DFT results

Measurements on ErAl (Pbcm) find a density of 7.082 g/cm³ (X-ray density). With r²SCAN, we obtain for ErAl (space group No. 57) an energy above hull of 0.0 meV/atom, a states at Fermi level of 0.60 per eV per atom, an unenhanced Sommerfeld coefficient of 2.84 mJ/(mol K²) and a density of 7.13 g/cm³.
With r²SCAN, we obtain for LaIrCuIn₅ (space group No. 44) an energy above hull of 84 meV/atom, a cohesive energy of 3.75 eV/atom, a states at Fermi level of 0.39 per eV per atom, an unenhanced Sommerfeld coefficient of 7.28 mJ/(mol K²), a density of 8.94 g/cm³ and a formation energy with spin-orbit coupling of -0.381 eV/atom.
Calculations on K₂UOs₃O₁₂ (space group No. 5) with r²SCAN yield an energy above hull of 23 meV/atom, a cohesive energy of 5.44 eV/atom, a states at Fermi level of 0.35 per eV per atom, an unenhanced Sommerfeld coefficient of 14.9 mJ/(mol K²), a density of 6.46 g/cm³ and a formation energy with spin-orbit coupling of -1.818 eV/atom.
Calculations on La4MgFe (space group Immm) with r²SCAN yield an energy above hull of 109 meV/atom, a cohesive energy of 3.63 eV/atom, a states at Fermi level of 1.03 per eV per atom, an unenhanced Sommerfeld coefficient of 14.64 mJ/(mol K²) and a density of 5.60 g/cm³.
Calculations on NbVPd4 (space group C2/m) with r²SCAN yield an energy above hull of 14 meV/atom, a cohesive energy of 4.95 eV/atom, a states at Fermi level of 0.51 per eV per atom, an unenhanced Sommerfeld coefficient of 7.14 mJ/(mol K²) and a density of 10.46 g/cm³.
Calculations on La₄SiBiN (space group No. 63) with r2SCAN+rVV10 yield an energy above hull of 88 meV/atom, a cohesive energy of 5.20 eV/atom, a states at Fermi level of 0.53 per eV per atom, an unenhanced Sommerfeld coefficient of 8.68 mJ/(mol K²), a density of 6.62 g/cm³ and a formation energy with spin-orbit coupling of -1.036 eV/atom.
With r²SCAN, we obtain for Zr5Pt (space group Cmmm) an energy above hull of 86 meV/atom, a cohesive energy of 6.02 eV/atom, a states at Fermi level of 0.86 per eV per atom, an unenhanced Sommerfeld coefficient of 12.12 mJ/(mol K²), a density of 8.46 g/cm³ and a formation energy with spin-orbit coupling of -0.333 eV/atom.
With r²SCAN, we obtain for Ce₂Ru₂In₃ (space group No. 62) an energy above hull of 11 meV/atom, a cohesive energy of 4.55 eV/atom, a states at Fermi level of 0.48 per eV per atom, an unenhanced Sommerfeld coefficient of 7.84 mJ/(mol K²) and a density of 8.75 g/cm³.
Calculations on Mg₃In₂Sn₃ (space group No. 5) with r²SCAN yield an energy above hull of 149 meV/atom, a cohesive energy of 2.46 eV/atom, a states at Fermi level of 0.40 per eV per atom, an unenhanced Sommerfeld coefficient of 7.52 mJ/(mol K²), a density of 5.47 g/cm³ and a formation energy with spin-orbit coupling of 0.002 eV/atom.
With r²SCAN, we obtain for CoIrCuGe (space group No. 216) an energy above hull of 117 meV/atom, a cohesive energy of 4.96 eV/atom, a states at Fermi level of 0.27 per eV per atom, an unenhanced Sommerfeld coefficient of 2.56 mJ/(mol K²), a density of 12.71 g/cm³ and a formation energy with spin-orbit coupling of -0.041 eV/atom.
Calculations on BaMgGa₃ (space group No. 119) with r²SCAN yield an energy above hull of 0.0 meV/atom, a cohesive energy of 2.91 eV/atom, a states at Fermi level of 0.37 per eV per atom, an unenhanced Sommerfeld coefficient of 4.30 mJ/(mol K²) and a density of 5.20 g/cm³.
With r²SCAN, we obtain for Ba₂Sn₈Bi (space group No. 2) an energy above hull of 105 meV/atom, a cohesive energy of 3.24 eV/atom, a states at Fermi level of 0.41 per eV per atom, an unenhanced Sommerfeld coefficient of 10.7 mJ/(mol K²), a density of 6.86 g/cm³ and a formation energy with spin-orbit coupling of -0.288 eV/atom.